Computed values

With DFT (r2SCAN), we obtain for YScPt2 (P4/mmm) a real part of the dielectric function at 633 nm of -6.0 and an imaginary dielectric function ε2(633 nm) of 8.9. With DFT (r2SCAN), we obtain for SnCu₂Hf₂ (P4/mbm) a real part of the dielectric function at 633 nm of 1.6 and an imaginary dielectric function ε2(633 nm) of 21. Calculations on PdBaBr₅ (C2/c) with r²SCAN+rVV10 yield a real part of the dielectric function at 633 nm of 6.9 and an imaginary dielectric function ε2(633 nm) of 3.3. With DFT (r2SCAN), we obtain for Pd₂RhTa (P4/mmm) a real part of the dielectric function at 633 nm of 19 and an imaginary dielectric function ε2(633 nm) of 45.